Calculated properties

rhombohedral Sr2PdPt (R3m, no. 160)
functional: HSE06
unit-cell volume (hexagonal axes): 408.7 Å³
number of formula units Z: 3

tetragonal PtPd5As (P4/mmm, no. 123)
functional: PBEsol
unit-cell volume (7 atoms): 107.2 Å³